{"compound": "Cu2ZnSiTe2Se2", "space_group": "C2, #5", "method": "r2SCAN meta-GGA", "density ρ [g/cm^3]": 5.54, "E_compound − E_competing phases [meV per atom]": 37, "cohesive energy [eV per atom]": 3.28}